KMo2SbO8 (space group P-1) by r²SCAN => second-order elastic constant C24 3.8 GPa, second-order elastic constant C25 -2.0 GPa, second-order elastic constant C26 0.9 GPa, second-order elastic constant C34 -3.0 GPa, second-order elastic constant C35 -4.2 GPa, second-order elastic constant C36 -3.6 GPa
Ca8Fe3N8 (space group C2/m) by r²SCAN => second-order elastic constant C46 3.0 GPa
AgAsO3 (space group C2/m) by r²SCAN (remark: elastically unstable) => second-order elastic constant C46 7.5 GPa
VNi6Pt2 (space group C2/m) by r²SCAN => second-order elastic constant C44 125 GPa, second-order elastic constant C55 127 GPa, second-order elastic constant C66 148 GPa, second-order elastic constant C15 3.3 GPa, second-order elastic constant C25 3.0 GPa, second-order elastic constant C35 -3.3 GPa